DFT results

crystal; space group; theory; result
Bi6FeNb3O18; P1; r²SCAN+U; "unit cell volume 383.9 Å³; number of atoms in the cell 28"
LaBi4AgS8; R3m; r2SCAN; "cell volume V (hexagonal axes, 42 atoms) 1220 Å³; volume per atom 29.04 Å³"
Li2Al2SeS3; Pm; PBE; cell volume (8 atoms) 170.5 Å³
AsCuRa4S3; P4/nmm; r2SCAN; "unit cell volume 599.0 Å³; number of formula units Z 2"
GaPd2SbTi2; Pmn21; PET-OMat-S (machine-learned potential); "unit-cell volume 227.2 Å³; number of formula units Z 2"
MoPt4; I4/m; HSE12; volume of the unit cell (Z = 2) 149.4 Å³
La5Sb8Y3; R-3m; PBEsol; "volume of the conventional unit cell (hexagonal axes) 1521 Å³; number of formula units Z 3"
BaSr2Mn4Hg2As4; I4/mmm; r2SCAN; "unit cell volume (Z = 2) 634.9 Å³; volume per atom 24.42 Å³"